Calculated properties

Within HSE, HfAu4Hg [C2/m] is found to have a cell volume of 226.0 Å³ and a number of atoms in the cell of 12.

Within DFT-LDA, yttrium scandium carbide (Y4Sc2C3) [C2/m, No. 12] is found to have a cell volume of 359.6 Å³ and a number of formula units Z of 2.

Cd1 Hg2 S3 Sn1 Te1 [I4/mmm, No. 139] was studied in GGA-PBE, where its cell volume (Z = 4) equals 783.3 Å³.

Within DFT-LDA, gold silver fluoride (AuAgF6) [R-3, No. 148] is found to have a cell volume (hexagonal axes) of 358.0 Å³, a number of atoms in the cell of 24 and a volume per atom of 14.92 Å³.

scandium rhodium aluminum silicide (Sc3RhAl3Si2) [P-62m, No. 189] was studied in SevenNet-l3i5 (machine-learned potential), where its cell volume (9 atoms) equals 154.2 Å³.

Within r2SCAN+rVV10, indium gallium antimonide (InGa4Sb5) [R3m, No. 160] is found to have a cell volume (hexagonal axes) of 891.9 Å³ and a number of atoms in the cell of 30.

Within DFT-LDA, Al1 B1 N2 [P-4m2, No. 115] is found to have a cell volume of 31.66 Å³ and a number of atoms in the cell of 4.

Within PET-OMat-S (machine-learned potential), intermetallic CoAl4 [I4/m, No. 87] is found to have a cell volume (Z = 2) of 141.8 Å³.

Within r2SCAN+D3(BJ), Bi1 P4 S4 Sb3 [P1, No. 1] is found to have a cell volume of 317.9 Å³ and a number of atoms in the cell of 12.

Within GGA-PBEsol, AgCuAl4 [P3m1] is found to have a cell volume (Z = 1) of 92.20 Å³.

Within revTPSS, awaruite (FeNi3) is found to have a cell volume of 42.40 Å³, a number of formula units Z of 1 and a volume per atom of 10.60 Å³.

Within PET-OMat-S (machine-learned potential), TiMo [Pm-3m] is found to have a cell volume (2 atoms) of 31.56 Å³.